crystal; space group; method; hydrostatic pressure coefficient of the energy gap [meV/GPa]; calculated band gap volume deformation potential [eV]; calculated a_V (lowest direct gap) [eV]; bulk modulus B [GPa]
AgAsF6; No. 148; r2SCAN meta-GGA; -17.9; 0.30; 0.30; 16.7